Computed values

compound & symmetry & method & result \\
\hline
tetragonal VPd2O6 & P4_2/mnm, #136 & DFT (r2SCAN) & mean atomic spin moment of vanadium including its induced spin density 1 μB \\
tetragonal ZnZr4Sc & P4/mmm, #123 & DFT (r2SCAN) & width of the energy range where the principal components of Re ε differ in sign 0.00 eV; mean interband ε″ (800–2500 nm) 38 \\